YHf2Ni9 (R-3m) by r2SCAN → C11 292 GPa, C12 135 GPa, C13 119 GPa, C33 317 GPa, C44 67.7 GPa, C14 12.0 GPa
La3Ni2In3 (C2/m) by r2SCAN → C44 41.9 GPa, C55 13.6 GPa, C66 36.8 GPa, C15 9.0 GPa, C25 -1.6 GPa, C35 -8.1 GPa
Ca2MgFe(CO3)4 (P-1) by r2SCAN+U → C11 188 GPa, C12 54.7 GPa, C13 103 GPa, C22 137 GPa, C23 77.8 GPa, C33 146 GPa
CdGaPS (R3m) by r2SCAN → C11 121 GPa, C12 44.3 GPa, C13 43.3 GPa, C33 150 GPa, C44 28.7 GPa, C14 -10.6 GPa
C5H4N2O4Zn (P2_1/c) by r2SCAN+rVV10 → C11 64.1 GPa, C12 32.9 GPa, C13 14.2 GPa, C22 59.9 GPa, C23 19.1 GPa, C33 49.8 GPa
BaCu2F8 (C2) by r2SCAN → C46 -2.0 GPa
CaMg3Ni (Cmmm) by r2SCAN → C11 71.5 GPa, C12 21.8 GPa, C13 42.2 GPa, C22 64.5 GPa, C23 30.7 GPa, C33 64.9 GPa
SnSi2S6 (C2/c) by r2SCAN → C11 50.7 GPa, C12 18.9 GPa, C13 15.3 GPa, C22 35.4 GPa, C23 18.9 GPa, C33 44.7 GPa
NbOI2 (niobium oxide diiodide) (C2) by r2SCAN+rVV10 and r2SCAN → C44 19.7 GPa, C55 18.1 GPa, C66 11.1 GPa, C15 -3.1 GPa, C25 -0.6 GPa, C35 -13.3 GPa
YScO3 (yttrium scandate) (Imma) by r2SCAN → C44 84.3 GPa, C55 47.9 GPa, C66 82.2 GPa
spinel CdCr2Se4 (Fd-3m) by r2SCAN → C11 97.4 GPa, C12 61.0 GPa, C44 37.5 GPa
Ca5Ga (P4/mmm) by r2SCAN → C11 49.3 GPa, C12 2.4 GPa, C13 16.5 GPa, C33 29.4 GPa, C44 19.5 GPa, C66 10.3 GPa
Ti3Sn5S12 (Pm) by r2SCAN+rVV10 → C11 42.0 GPa, C12 25.2 GPa, C13 23.5 GPa, C22 114 GPa, C23 18.2 GPa, C33 48.3 GPa
Zr2MoZn (P4/mmm) by r2SCAN → C11 203 GPa, C12 107 GPa, C13 86.3 GPa, C33 156 GPa, C44 18.9 GPa, C66 53.2 GPa
ordered Ga0.625Al0.375 (C2/m) by r2SCAN → C11 85.7 GPa, C12 67.2 GPa, C13 57.1 GPa, C22 64.2 GPa, C23 73.0 GPa, C33 75.0 GPa
BiInO4 (Cmmm) by r2SCAN → C44 58.0 GPa, C55 77.0 GPa, C66 22.6 GPa